When Sm on the Ag site in alpha-AgI3O8 (2b site (0.5, 0, 0.03), in equilibrium with the compound's decomposition products) is calculated with r2SCAN with HSE06 band edges (remark: further charges may be stable), the formation energy (charge +2, Fermi level at VBM) is -1.09 eV, the formation energy (charge +1, Fermi level at VBM) is 1.02 eV and the formation energy (charge 0, Fermi level at VBM) is 2.74 eV.
We ran r2SCAN+rVV10 with HSE06 band edges on Cl_O in AgVO3·H2O in Pnma, no. 62 (site 4c at 0.2 0.25 0.23, in the growth that favours it most) (remark: further charges may be stable) and found that its formation energy (charge 0, Fermi level at VBM) is 1.23 eV.
When Ga_i in BaGa2Se4 in Cccm, no. 66 (in the growth that favours it most) is calculated with r2SCAN+rVV10 with HSE06 band edges (remark: further charges may be stable), the formation energy (charge +3, Fermi level at VBM) is -0.70 eV, the formation energy (charge +2, Fermi level at VBM) is -0.84 eV, the formation energy (charge +1, Fermi level at VBM) is -0.87 eV and the formation energy (charge 0, Fermi level at VBM) is 1.88 eV.
When V_O in AlBCaO4 in Ccc2, no. 37 (site 8d at 0.15 0.37 0.73, in the growth that favours it most) is calculated with r2SCAN with HSE06 band edges (remark: further charges may be stable; From another starting structure this defect rearranged the whole cell, so a lower form exists, its energies are upper limits, and its levels may be wrong), the formation energy (charge +2, Fermi level at VBM) is -5.27 eV, the formation energy (charge +1, Fermi level at VBM) is -1.50 eV and the formation energy (charge 0, Fermi level at VBM) is 1.86 eV.
When Hf_i in β-HfMo2O8 (in the growth that favours it most) is calculated with r2SCAN with HSE06 band edges, the formation energy (charge -2, Fermi level at VBM) is 11.65 eV.
We ran r2SCAN with HSE06 band edges on Cl on S's site in BaAuSF in Cmme (in the growth that favours it most) and found that its formation energy (charge +1, Fermi level at VBM) is 1.33 eV and its formation energy (charge -1, Fermi level at VBM) is 3.34 eV.
When Cl_O in O4SeTe in Cc, no. 9 (site 4a at 0.5 0.25 0.82, in the growth that favours it most) is calculated with r2SCAN with HSE06 band edges, the formation energy (charge +1, Fermi level at VBM) is -0.38 eV, the formation energy (charge 0, Fermi level at VBM) is 2.11 eV and the formation energy (charge -1, Fermi level at VBM) is 4.07 eV.
When Al_Si in Pt2SiSnTi2 in Pm, no. 6 (site 1a at 0.25 0 0.24, in the growth that favours it most) is calculated with r2SCAN with HSE06 band edges, the formation energy (charge 0, Fermi level at VBM) is 0.41 eV and the formation energy (charge -1, Fermi level at VBM) is 0.43 eV.
We ran r2SCAN with HSE06 band edges on V_Mg in B4Mg in Pnma, no. 62 (in the growth that favours it most) (remark: further charges may be stable) and found that its formation energy (charge -2, Fermi level at VBM) is 0.98 eV.
We ran r2SCAN with HSE06 band edges on H_i in CrK3MnO8 in R3m, no. 160 (in equilibrium with the phases into which the crystal would decompose) (remark: further charges may be stable; Its formation energy is below zero at every Fermi level, so either the crystal takes up this defect in bulk, or a competing phase that would limit it isn't listed) and found that its formation energy (charge +1, Fermi level at VBM) is -1.04 eV and its formation energy (charge 0, Fermi level at VBM) is -0.26 eV.
We ran r2SCAN with HSE06 band edges on La_Ba in CaFe2O4-type BaLa2O4 (in the growth that favours it most) (remark: further charges may be stable) and found that its formation energy (charge +1, Fermi level at VBM) is -3.31 eV.
We ran r2SCAN+rVV10 with HSE06 band edges on Al on Ge's site in K4GeSe4 in P-43n (site 6c at 0.25 0.5 0, in the growth that favours it most) and found that its formation energy (charge +1, Fermi level at VBM) is 0.20 eV, its formation energy (charge 0, Fermi level at VBM) is 0.71 eV and its formation energy (charge -1, Fermi level at VBM) is 1.69 eV.
We ran r2SCAN with HSE06 band edges on O_Se in RhSbSe in P213, no. 198 (in the growth that favours it most) and found that its formation energy (charge 0, Fermi level at VBM) is 1.24 eV.
We ran r2SCAN with HSE06 band edges on N on Si's site in orthorhombic BeSiN2 in Pna21 (in the growth that favours it most) and found that its formation energy (charge +1, Fermi level at VBM) is 5.43 eV, its formation energy (charge 0, Fermi level at VBM) is 8.20 eV, its formation energy (charge -1, Fermi level at VBM) is 11.79 eV, its formation energy (charge -2, Fermi level at VBM) is 16.27 eV and its formation energy (charge -3, Fermi level at VBM) is 21.21 eV.
When H_i in Cu2S3Si in Cmc21, no. 36 (in the growth that favours it most) is calculated with r2SCAN with HSE06 band edges, the formation energy (charge +1, Fermi level at VBM) is 0.93 eV and the formation energy (charge -1, Fermi level at VBM) is 2.78 eV.
When V_S in ordered Mg0.5Zn0.5S in P-4m2, no. 115 (in the growth that favours it most) is calculated with r2SCAN with HSE06 band edges (remark: further charges may be stable), the formation energy (charge +2, Fermi level at VBM) is -1.61 eV, the formation energy (charge +1, Fermi level at VBM) is 0.46 eV, the formation energy (charge 0, Fermi level at VBM) is 2.43 eV, the formation energy (charge -1, Fermi level at VBM) is 5.88 eV and the formation energy (charge -2, Fermi level at VBM) is 9.73 eV.
We ran r2SCAN with HSE06 band edges on Ga_Al in monoclinic AlGaO3 (in the growth that favours it most) and found that its formation energy (charge 0, Fermi level at VBM) is 0.15 eV.
We ran r2SCAN+rVV10 with HSE06 band edges on Al_Zn in ordered Cd0.8Zn0.2Se in R3m, no. 160 (in the growth that favours it most) and found that its formation energy (charge +1, Fermi level at VBM) is -1.22 eV and its formation energy (charge 0, Fermi level at VBM) is 0.33 eV.
When V_N in N2S3Y4 in Pnnm, no. 58 (in the growth that favours it most) is calculated with r2SCAN with HSE06 band edges (remark: further charges may be stable), the formation energy (charge +3, Fermi level at VBM) is -3.99 eV, the formation energy (charge +2, Fermi level at VBM) is -2.74 eV and the formation energy (charge +1, Fermi level at VBM) is -0.70 eV.
When Ca vacancy in Ca3InP3 in Pnma (site 4c at 0.27 0.25 0.29, in the growth that favours it most) is calculated with r2SCAN with HSE06 band edges (remark: further charges may be stable), the formation energy (charge +2, Fermi level at VBM) is 2.14 eV, the formation energy (charge 0, Fermi level at VBM) is 2.56 eV, the formation energy (charge -1, Fermi level at VBM) is 2.72 eV and the formation energy (charge -2, Fermi level at VBM) is 3.19 eV.
We ran r2SCAN with HSE06 band edges on V_Ta in LaO9Ta3 in Pnma, no. 62 (site 4a at 0 0 0, in the growth that favours it most) and found that its formation energy (charge +3, Fermi level at VBM) is 3.73 eV, its formation energy (charge +2, Fermi level at VBM) is 4.28 eV, its formation energy (charge 0, Fermi level at VBM) is 6.75 eV, its formation energy (charge -1, Fermi level at VBM) is 8.26 eV, its formation energy (charge -2, Fermi level at VBM) is 10.46 eV and its formation energy (charge -3, Fermi level at VBM) is 12.47 eV.
When C on As's site in Ca3AsCl3 in Pm-3m (in the growth that favours it most) is calculated with r2SCAN+rVV10 with HSE06 band edges, the formation energy (charge +1, Fermi level at VBM) is 1.33 eV, the formation energy (charge 0, Fermi level at VBM) is 1.61 eV and the formation energy (charge -1, Fermi level at VBM) is 2.73 eV.
We ran r2SCAN+rVV10 with HSE06 band edges on Ta_Cu in CuRb2Se4Ta in Fddd, no. 70 (in the growth that favours it most) (remark: further charges may be stable) and found that its formation energy (charge +1, Fermi level at VBM) is 0.73 eV, its formation energy (charge 0, Fermi level at VBM) is 1.90 eV and its formation energy (charge -1, Fermi level at VBM) is 4.68 eV.
When N_S in CuGaSTe in Cc, no. 9 (in the growth that favours it most) is calculated with r2SCAN with HSE06 band edges, the formation energy (charge 0, Fermi level at VBM) is 2.44 eV and the formation energy (charge -1, Fermi level at VBM) is 2.48 eV.